Simulation summary

Within r2SCAN, K3O6TlY2 [C2/m] is found to have a hole effective mass m_h* at 16° from [100] of 3.1 m_e, a hole effective mass along the b axis of 4.6 m_e and a hole effective mass at 16° from the normal to the ab plane of 16 m_e.
Within r2SCAN, ordered NpOBr0.5Cl0.5 [P4mm] is found to have a basal-plane hole effective mass of 4.3 m_e.